1. RhSn₂ (space group Fm3̄m), (001) plane strained biaxially by +2%, remaining dimensions unchanged: r²SCAN (remark: without LO-TO splitting) highest Γ-point phonon frequency 144 cm-1
2. SrSb₂O₆(101̄1) covered by CoGe(100): r²SCAN+rVV10 (remark: this method failed a lab check: work of separation) work per unit area to separate the interface into two free surfaces 1.51 J/m2
3. BaO(100) covered by CaF₂(111): r²SCAN+rVV10 with HSE06 band edges valence band offset of the film with respect to the substrate -5.51 eV, conduction band offset of the film with respect to the substrate 0.758 eV
4. Cu2ZrSn2S5 (space group C2/m): r²SCAN wavenumber of the most intense infrared band 175 cm-1, integrated IR intensity (strongest peak) 1533 km/mol, total infrared intensity 7895 km/mol, maximum polar LO phonon wavenumber 321 cm-1
5. AsLaNiRhSn (space group P4/nmm): r²SCAN number of 4d electrons per rhodium atom in filled states 8.5, occupied Rh 4d band center relative to the Fermi level -2.48 eV, number of 5s electrons per tin atom in filled states 1.3, occupied Sn 5s band center relative to the Fermi level -8.04 eV, number of 5p electrons per tin atom in filled states 2.6, occupied Sn 5p band center relative to the Fermi level -3.47 eV
6. Li8SiO6 (space group P63cm): r²SCAN mass density 2.24 g cm⁻³, energy relative to competing phases -5 meV atom⁻¹, cohesive energy (E_coh) 4.62 eV/atom
7. Ga₃Mg₃Pt (space group C2/m): r²SCAN intraband plasma frequency 5.02 eV, root-mean-square Fermi velocity 8.22 ×10⁵ m/s, λ × ρ0 17.4 ×10⁻¹⁶ Ω m², minimum plasma energy ħω_p 3.70 eV, ħω_p (max) 6.27 eV, ρλ along the most favorable axis 12.2 ×10⁻¹⁶ Ω m²
8. BrCa₂H₃ (space group P3̄m1): r²SCAN electron band mass 0.73 m₀
9. PtTa₅W₄ (110) surface (space group P4/mmm), 4.6 Å thin film: PET-OMat-S (machine-learned potential) surface energy σ 2.51 J/m2
10. In₃Pt₂ (space group C2/m): GGA-PBEsol (remark: doubtful) unit cell dimension a 7.873 Å
11. ErPdIn (space group P-62m): r²SCAN shear modulus 32.2 GPa, modulus of elasticity in tension 87.2 GPa, Poisson's ratio 0.35, mass density 10.2 g cm⁻³, bulk modulus under hydrostatic loading 98.7 GPa, universal elastic anisotropy index 0.62
12. Al₅HfIr₆ (space group Immm): r²SCAN intraband plasma frequency 4.23 eV, root-mean-square Fermi velocity 6.40 ×10⁵ m/s, λ × ρ0 18.0 ×10⁻¹⁶ Ω m², minimum plasma energy ħω_p 2.64 eV, ħω_p (max) 6.14 eV, ρλ along the most favorable axis 8.39 ×10⁻¹⁶ Ω m²